Tl2ZrBr6, (001)-cut slab, ~12 Å thick, indexed on the ordered crystal's axes, outermost Br replaced by I / N12-SX / theoretical E_g: 3.4 eV
Bi3(TeO6)(BO3) (space group P63), Si substitutional on B (Si_B), growth conditions giving the lowest defect formation energy / r2SCAN with HSE06 band edges / defect formation energy ΔH_D,q (q = +1, E_F = E_V): 0.74 eV / defect formation energy ΔH_D,q (q = 0, E_F = E_V): 3.71 eV / defect formation energy ΔH_D,q (q = -1, E_F = E_V): 6.38 eV